Computed values

## Cu2InAlSe3S (P1)
ensemble Monte Carlo (on r2SCAN's valleys corrected by HSE06) results
average electron transit velocity for the first 50 nm traveled in a 100 kV/cm field: 3.33 10⁷ cm/s
v_drift (electrons, F = 100 kV/cm): 0.89 10⁷ cm/s